First-principles data

Calculations on tetragonal K2PaSbO6 in P4/mmm, #123 with DFT-r2SCAN yield an n-type DOS effective mass of 1.1 m₀, an effective conduction band density of states (300 K) of 2.9e+19 cm⁻³, an energy separation to the next conduction band of 0.26 eV, a hole eff. mass of 2.9 m₀, a density of states effective mass of holes of 6.0 m₀ and an effective valence band density of states (300 K) of 3.7e+20 cm⁻³.